{"formula": "CrFeB", "sg": "Pnma, orthorhombic", "xc": "r2SCAN meta-GGA", "electron occupation of the 3d subshell per chromium atom": 5.1, "EF-referenced center of mass of the occupied Cr 3d partial DOS [eV]": -2.37, "electron occupation of the 3d subshell per iron atom": 6.7, "EF-referenced center of mass of the occupied Fe 3d partial DOS [eV]": -2.96, "electron occupation of the 2p subshell per boron atom": 2.7, "EF-referenced center of mass of the occupied B 2p partial DOS [eV]": -4.23}